compound	functional	remark	result
InAs/Hg0.125Cd0.3125Mg0.5625Se on InAs(110)	HSE06 + SOC	this method failed a lab check: barrier for electrons	electron barrier from the first layer into the second 0.563 eV
Hg0.375Cd0.625Se0.5625Te0.4375/CdTe on CdTe(001)	HSE06 + SOC	-	electron barrier from the first layer into the second 0.839 eV; hole barrier from the first layer into the second 0.012 eV; computed first layer's gap 0.416 eV; computed second layer's gap 1.266 eV